crystal	symmetry	case	method	fundamental gap from single-shot GW on top of r²SCAN [eV]	minimum spin-conserving direct band gap (r2SCAN+G0W0) [eV]	splitting between majority- and minority-spin conduction band minima in r²SCAN-based G0W0 [eV]	spin splitting ΔE_VBM (G₀W₀/r²SCAN) [eV]	expt.
CuFeS2	I-42d	start: r²SCAN	G0W0@r²SCAN	0.87	1.06	0.00	0.00	band gap = 0.53 eV (chalcopyrite, 298 K)